## Li2SbPO6 (R-3)
r²SCAN+rVV10 results
cell volume V (hexagonal axes, Z = 3): 259.4 Å³

## Zr₂SiAs (#31)
PBE+rVV10L results
cell volume V (Z = 2): 147.0 Å³

## Sc₂Ga₄YAlN₈ (#119)
GGA-PBEsol results
cell volume V: 408.0 Å³
number of formula units Z: 2

## Sr₆ScAl(BO₃)₆ (#148)
r²SCAN0 results
cell volume V (hexagonal axes): 1115 Å³
number of formula units Z: 3
volume per atom: 11.61 Å³

## NaMnAsO₄ (#62)
GGA-PBE results
remark: not the ground state
cell volume V (Z = 4): 369.7 Å³

## AgCd₂AlS₄ (#31)
r²SCAN+rVV10 results
cell volume V: 367.8 Å³
number of atoms in the cell: 16

## Ti₃Zn₂NiInAl₂ (#38)
SevenNet-l3i5 (machine-learned potential) results
cell volume V (18 atoms): 284.4 Å³

## GdCo₂B₂ (#139)
r²SCAN results
cell volume V: 120.0 Å³
number of formula units Z: 2